Computed values

BLYP gives FeIr2Rh2 in Cm, #8 (remark: not the ground state) a D(E) averaged from about 0.4 eV below to about 0.4 eV above EF of 1.199 states/eV per atom, a spin polarization P close to the Fermi level of 1.46 % and a largest on-site spin moment of 2.991 Bohr magnetons. r2SCAN gives VMnFeMg in P42/mmc, #131 (remark: doubtful) a D(E) averaged from about 0.4 eV below to about 0.4 eV above EF of 0.461 states/eV per atom, a spin polarization P close to the Fermi level of 13.88 %, a largest on-site spin moment of 3.645 Bohr magnetons and an energy relative to the F-43m ordering of 8.752 meV per atom. rVV10 predicts that TiSSe in Pmn21, #31 has a D(E) averaged from about 0.4 eV below to about 0.4 eV above EF of 0.323 states/eV per atom. GAM gives Ba2AuAg3Sn4 in C222, #21 a D(E) averaged from about 0.4 eV below to about 0.4 eV above EF of 0.505 states/eV per atom. MS2 gives Pb on the Bi site in Zr6CuBi2 in P-62m, #189 (25% Pb-doped) a D(E) averaged from about 0.4 eV below to about 0.4 eV above EF of 0.878 states/eV per atom. PBEsol predicts that Ni3AuSn2 in P6/mmm, #191 (P6/mmm chemical order, 67% hetero-pairs) has a D(E) averaged from about 0.4 eV below to about 0.4 eV above EF of 0.683 states/eV per atom. optB88-vdW gives AlB2-type tungsten diboride in P6/mmm, #191 a D(E) averaged from about 0.4 eV below to about 0.4 eV above EF of 0.462 states/eV per atom. PBEsol predicts that TaNbCo3Ru in P2/m (1 + 1 superlattice) has a D(E) averaged from about 0.4 eV below to about 0.4 eV above EF of 1.419 states/eV per atom, a spin polarization P close to the Fermi level of -1.16 % and a largest on-site spin moment of 0.078 Bohr magnetons.